Computed values

Compound	Symmetry	Functional	Remark	Result
TiRhNi4	F-43m	SOGGA	-	unit cell volume (Z = 4) 277.2 Å³
MoO3	Pc	r2SCAN+U	-	unit cell volume (16 atoms) 213.6 Å³
Pb2GeTeSe2	C2/m	DFT (PBEsol)	-	unit cell volume 328.5 Å³; number of atoms in the cell 12
Co2PdSn4	R-3m	hybrid DFT (HSE06)	-	unit cell volume (hexagonal axes) 389.9 Å³; number of formula units Z 3
CuMg14FeO16	Pmmm	r2SCAN+U	-	unit cell volume (32 atoms) 299.8 Å³; volume per atom 9.370 Å³
Mg2Fe2SnGe	P4mm	DFT (PBEsol)	-	unit cell volume 101.0 Å³; number of formula units Z 1
YNiB2	Amm2	hybrid DFT (HSE06)	-	unit cell volume (8 atoms) 108.4 Å³
Ba2Sr3Ca	Amm2	BEEF-vdW	-	unit cell volume (12 atoms) 670.9 Å³; volume per atom 55.90 Å³
Sr2Cu2HgO2Se2	I4/mmm	MACE-MPA-0 (machine-learned potential)	-	unit cell volume (18 atoms) 345.8 Å³
HfGeSi4Sb8	I-4	DFT (PBEsol)	-	unit cell volume (Z = 2) 726.6 Å³; volume per atom 25.95 Å³
copper cadmium germanium sulfide (Cu2CdGeS4)	C2	PET-MAD-S 1.6 (machine-learned potential)	-	unit cell volume (Z = 2) 317.8 Å³
cesium dichlorobromide (CsBrCl2)	R-3m	PBE0	-	unit cell volume (hexagonal axes) 420.7 Å³; number of atoms in the cell 12; volume per atom 35.06 Å³
Ba2TeSe4	P21/m	r2SCAN+rVV10	-	unit cell volume (14 atoms) 446.6 Å³; volume per atom 31.90 Å³
CdCuW2O8	P2	PET-OMat-S (machine-learned potential)	-	unit cell volume 149.2 Å³; number of atoms in the cell 12; volume per atom 12.44 Å³
TlHBr2	I4/mcm	TPSS	-	unit cell volume (Z = 4) 469.2 Å³
Rb4KBa	P4/mmm	DFT (r2SCAN)	-	unit cell volume 515.1 Å³; number of atoms in the cell 6
Ba9Ca17ZnO27	P3m1	r2SCAN0	-	unit cell volume (54 atoms) 851.6 Å³
CoRhPtAl4	C2/m	DFT (r2SCAN)	-	unit cell volume (Z = 4) 395.6 Å³
SrAg2Al2	P4/nmm	DFT (PBEsol)	-	unit cell volume (10 atoms) 213.9 Å³; volume per atom 21.39 Å³
CdZnSeTe	Pmm2	SevenNet-0 (machine-learned potential)	-	unit cell volume 118.5 Å³; number of formula units Z 1; volume per atom 29.63 Å³
CaCr2In4	I4/mmm	DFT (r2SCAN)	not the ground state	unit cell volume 314.6 Å³; number of formula units Z 2; volume per atom 22.47 Å³
CaMg3	P63/mmc	DFT (PBEsol)	-	unit cell volume 210.2 Å³; number of formula units Z 2
In2Ga3PSb4	R3m	DFT (r2SCAN)	-	unit cell volume (hexagonal axes) 887.3 Å³; number of formula units Z 3
beryllium bromide (BeBr2)	Ibam	rev-vdW-DF2	-	unit cell volume 312.3 Å³; number of formula units Z 4
Ca3Al2Si3O12	Ia-3d	hybrid DFT (HSE06)	-	unit cell volume (Z = 8) 1664 Å³; volume per atom 10.40 Å³
Cs3K2NpO6	C2/m	DFT (r2SCAN)	-	unit cell volume 503.3 Å³; number of atoms in the cell 24
Mg2ZnTe3	Cc	r2SCAN+rVV10	-	unit cell volume (Z = 4) 757.9 Å³
CaCuGaAl2	I4mm	PET-OMat-S (machine-learned potential)	-	unit cell volume 187.9 Å³; number of atoms in the cell 10
Al6P2AsSb3	P3m1	PET-OMat-S (machine-learned potential)	-	unit cell volume (12 atoms) 309.3 Å³
β-NiGa	-	optB88-vdW	-	unit cell volume (Z = 1) 24.84 Å³
LaIBr2	Cmc21	HSE06+D3(BJ)	-	unit cell volume (Z = 4) 521.3 Å³
CdZn3S3Te	R3m	N12	-	unit cell volume (hexagonal axes) 542.9 Å³; number of formula units Z 3